cubic RbAu(110) surface [F-43m] by r2SCAN+rVV10 → E_surf 0.15 J m-2
Nb3Hf/a-ZrO2 interface by r2SCAN with HSE06 band edges (remark: a learned potential made the glass; doubtful) → p-type Schottky barrier height 4.03 eV